PBEsol run on MgPb2SSe2 (space group #36) finished: cell volume V = 632.9 Å³, number of atoms in the cell = 24